Formula	Symmetry	Theory	Result
Fe₂BiCl₈	C2/m	r2SCAN+U+rVV10 shifted to the HSE06 gap	α at 589 nm (direct transitions only) 1.7 per μm
K2PbNpO6	Fm-3m	r2SCAN shifted to the HSE06 gap	α at 589 nm (direct transitions only) 0.00 per μm; theoretical maximum power conversion efficiency of a 0.5 μm thick solar cell from direct absorption 2.6 %
WMnCaSrO₆	F4̄3m	r2SCAN+U shifted to the HSE06 gap	α at 589 nm (direct transitions only) 0.00 per μm; theoretical maximum power conversion efficiency of a 0.5 μm thick solar cell from direct absorption 6.3 %
IrEuRbH₆	F4̄3m	r2SCAN shifted to the HSE06 gap	α at 589 nm (direct transitions only) 0.00 per μm; theoretical maximum power conversion efficiency of a 0.5 μm thick solar cell from direct absorption 7.7 %
LaCa₃As₃	P2₁3	r2SCAN+rVV10 shifted to the HSE06 gap	α at 589 nm (direct transitions only) 8.7 per μm; theoretical maximum power conversion efficiency of a 0.5 μm thick solar cell from direct absorption 28.2 %
LaMn3Rh4O12	Im-3	r2SCAN+U shifted to the HSE06 gap	α at 589 nm (direct transitions only) 0.00 per μm; theoretical maximum power conversion efficiency of a 0.5 μm thick solar cell from direct absorption 12.1 %
CsPaS3	Pm-3m	r2SCAN+rVV10 shifted to the HSE06 gap	α at 589 nm (direct transitions only) 2.4 per μm; theoretical maximum power conversion efficiency of a 0.5 μm thick solar cell from direct absorption 20.8 %
cobalt antimony sulfide	P2₁3	r2SCAN shifted to the HSE06 gap	α at 589 nm (direct transitions only) 24 per μm; theoretical maximum power conversion efficiency of a 0.5 μm thick solar cell from direct absorption 26.1 %
Bi₆Sr₄O₁₉	I23	r2SCAN shifted to the HSE06 gap	α at 589 nm (direct transitions only) 0.36 per μm; theoretical maximum power conversion efficiency of a 0.5 μm thick solar cell from direct absorption 12.2 %